Simulation summary

* NbSe$_{2}$/monolayer ZrS$_{3}$ contact: r2SCAN+rVV10 W$_{ad}$ (unrelaxed) 0.282 J m-2, interface distance d 3.35 Å, WF of the contact 5.78 eV, VL shift on addition of the two-dimensional layer -0.118 eV
* W(110)/monolayer PtTe$_{2}$ contact: r2SCAN+rVV10 (remark: the sheet didn't stay whole) W$_{ad}$ (unrelaxed) 2.00 J m-2, interface distance d 2.49 Å, WF of the contact 4.89 eV, VL shift on addition of the two-dimensional layer -0.204 eV
* Pd(110)/monolayer WSSe (Se side down) contact: r2SCAN+rVV10 W$_{ad}$ (unrelaxed) 1.39 J m-2, interface distance d 2.31 Å, WF of the contact 4.82 eV
* Ni(111)/monolayer SnS$_{2}$ contact: r2SCAN+rVV10 (remark: the sheet didn't stay whole) W$_{ad}$ (unrelaxed) 3.010 J m-2, interface distance d 1.731 Å, WF of the contact 5.005 eV, VL shift on addition of the two-dimensional layer 0.216 eV